Simulation summary

When YSiSe3 in P21/c is calculated with r²SCAN+rVV10, the unit cell volume is 481.0 Å³ and the number of formula units Z is 4.
We ran r2SCAN on MnFeO3 in R3c (remark: not the ground state) and found that its volume of the unit cell (hexagonal axes) is 301.4 Å³ and its number of atoms in the cell is 30.
When SnGeSi4O12 in C222, #21 is calculated with SevenNet-0 (machine-learned potential), the volume of the conventional unit cell (Z = 2) is 565.0 Å³.
When SbAsOS2 in Cmc21 is calculated with rVV10, the conventional cell volume is 439.1 Å³ and the number of formula units Z is 4.